First-principles data

B6As in R-3m / a photovoltaic cell's simulation (drift-diffusion, with HSE06's gap and AMSET on r²SCAN's bands) / power conversion efficiency under 638 nm laser illumination 0.00 %